With anisotropic Eliashberg theory in PBEsol, we obtain for Mg2Pt (#140) a superconducting transition temperature from anisotropic Eliashberg theory of 0.0 K.